r2SCAN gives Ca2InOsO6 [P21/c] (at 300 K) an intragrain lattice thermal conductivity along a for a grain size of 100 nm of 3.7 W/(m·K), a lattice thermal conductivity along the b axis within a single 100 nm grain of 3.8 W/(m·K) and a lattice thermal conductivity along the c axis within a single 100 nm grain of 3.7 W/(m·K).
r²SCAN+rVV10 gives Cs3Nb2Br9 [P63/mmc, No. 194] (at a temperature of 300 K) an intragrain lattice thermal conductivity along a for a grain size of 100 nm of 0.36 W/(m·K), a lattice thermal conductivity along the b axis within a single 100 nm grain of 0.36 W/(m·K) and a lattice thermal conductivity along the c axis within a single 100 nm grain of 0.38 W/(m·K).
r2SCAN gives ScIn(PO4)2 [I-4m2, No. 119] (at a temperature of 600 K) an intragrain lattice thermal conductivity along a for a grain size of 100 nm of 3.7 W/(m·K), a lattice thermal conductivity along the b axis within a single 100 nm grain of 3.7 W/(m·K) and a lattice thermal conductivity along the c axis within a single 100 nm grain of 4.9 W/(m·K).
r2SCAN gives BaVO2(PO4) [P21/c, No. 14] (at a temperature of 600 K) an intragrain lattice thermal conductivity along a for a grain size of 100 nm of 0.78 W/(m·K), a lattice thermal conductivity along the b axis within a single 100 nm grain of 1.2 W/(m·K) and a lattice thermal conductivity along the c axis within a single 100 nm grain of 1.2 W/(m·K).